orthorhombic Mg8SeTe7 (space group Pmm2) by MACE-MPA-0 (machine-learned potential) => cell volume 531.5 Å³, number of formula units Z 1